First-principles data

crystal & symmetry & theory & result \\
\hline
Mg6InGa3 & P2_1/m & r²SCAN & average QTAIM charge of Mg 1.37 e; average QTAIM charge of In -2.16 e; average QTAIM charge of Ga -2.01 e \\
YCo3Sn2 & P6/mmm & r²SCAN & site-averaged Co spin moment (incl. induced contributions) 1.22 μB \\
K4Zr5O12 & P-3m1 & HSE06 & calculated direct band gap 4.74 eV; calculated band gap including spin-orbit coupling 4.74 eV; ρ_calc 4.36 g/cc; energy above the lowest-energy combination of other phases -21 meV/atom \\
ZnAl2Te2Se2 & P1 & r2SCAN+rVV10 & electron density-of-states effective mass 0.32 m₀; 300 K effective density of conduction-band states NC 4.5e+18 per cm³; energy separation to the next conduction band 0.20 eV; valence-band hole effective mass 0.73 m₀; hole DOS effective mass 2.1 m₀; valence-band effective DOS at room temperature 7.8e+19 per cm³ \\